First-principles data

Q: What does r2SCAN+U give for K2Mn(SO4)2·2H2O (space group P-1)?
A: The field gradient Vzz (Mn) is -1.70 ×10²¹ V/m², the field gradient's asymmetry (Mn) is 0.87, the quadrupole coupling size (Mn) is 13.6 MHz and the highest NQR line (Mn) is 3.67 MHz.

Task: estimate the DFT-r2SCAN result for MnP-type tungsten monophosphide.
Answer: field gradient Vzz (W) 13.3 ×10²¹ V/m², field gradient's asymmetry (W) 0.96, field gradient Vzz (P) -2.43 ×10²¹ V/m² and field gradient's asymmetry (P) 0.78

Q: What does r2SCAN+rVV10 give for Ba12P6N (space group R-3, no. 148)?
A: The field gradient Vzz (P) is -1.25 ×10²¹ V/m², the field gradient's asymmetry (P) is 0.67, the field gradient Vzz (N) is 1.27 ×10²¹ V/m², the field gradient's asymmetry (N) is 0.00, the quadrupole coupling size (N) is 0.627 MHz and the highest NQR line (N) is 0.470 MHz.

Q: What does DFT-r2SCAN give for Mn6GeSi (space group P4/mmm, no. 123)?
A: The field gradient Vzz (Ge) is 1.31 ×10²¹ V/m², the field gradient's asymmetry (Ge) is 0.00, the quadrupole coupling size (Ge) is 6.21 MHz, the highest NQR line (Ge) is 1.03 MHz and the field gradient Vzz (Si) is 0.00 ×10²¹ V/m².

Task: estimate the r2SCAN+rVV10 result for Ba6As3P (space group P21/c).
Answer: field gradient Vzz (P) 2.38 ×10²¹ V/m² and field gradient's asymmetry (P) 0.23

Q: What does DFT-r2SCAN give for Ra2ZnIrO6 (space group Fm-3m, no. 225)?
A: The field gradient Vzz (Ra) is 1.61 ×10²¹ V/m², the field gradient's asymmetry (Ra) is 0.00, the field gradient Vzz (Zn) is -0.046 ×10²¹ V/m², the field gradient's asymmetry (Zn) is 0.00, the quadrupole coupling size (Zn) is 0.134 MHz and the highest NQR line (Zn) is 0.040 MHz.

Task: estimate the DFT-r2SCAN result for Ra2CaOsO6 (space group Fm-3m, no. 225).
Answer: field gradient Vzz (O) 4.13 ×10²¹ V/m², field gradient's asymmetry (O) 0.38, quadrupole coupling size (O) 2.56 MHz and highest NQR line (O) 0.747 MHz

Q: What does DFT-r2SCAN give for Sr2ZnScO5 (space group Cmc21, no. 36)?
A: The field gradient Vzz (Zn) is 3.28 ×10²¹ V/m², the field gradient's asymmetry (Zn) is 0.65, the quadrupole coupling size (Zn) is 9.66 MHz, the highest NQR line (Zn) is 2.71 MHz, the field gradient Vzz (Sc) is -3.00 ×10²¹ V/m² and the field gradient's asymmetry (Sc) is 0.58.

Q: What does DFT-r2SCAN give for MnIr6Ga5 (space group Immm)?
A: The field gradient Vzz (Mn) is -0.33 ×10²¹ V/m², the quadrupole coupling size (Mn) is 2.64 MHz and the highest NQR line (Mn) is 0.776 MHz.

Task: estimate the DFT-r2SCAN result for KNa2ZnF5 (space group Immm, no. 71).
Answer: field gradient Vzz (K) 1.71 ×10²¹ V/m², field gradient's asymmetry (K) 0.39, quadrupole coupling size (K) 2.49 MHz, highest NQR line (K) 1.28 MHz, field gradient Vzz (Na) 0.89 ×10²¹ V/m² and field gradient's asymmetry (Na) 0.81

Q: What does DFT-r2SCAN give for Y3CoGa (space group C2/m)?
A: The field gradient Vzz (Co) is -3.46 ×10²¹ V/m², the field gradient's asymmetry (Co) is 0.46, the quadrupole coupling size (Co) is 35.2 MHz, the highest NQR line (Co) is 7.36 MHz, the field gradient Vzz (Ga) is -3.03 ×10²¹ V/m² and the field gradient's asymmetry (Ga) is 0.28.

Task: estimate the DFT-r2SCAN result for Ta2BP (space group P63/mmc, no. 194).
Answer: field gradient Vzz (Ta) -5.66 ×10²¹ V/m², field gradient's asymmetry (Ta) 0.00, quadrupole coupling size (Ta) 434 MHz, highest NQR line (Ta) 93.0 MHz, field gradient Vzz (B) 0.21 ×10²¹ V/m² and field gradient's asymmetry (B) 0.00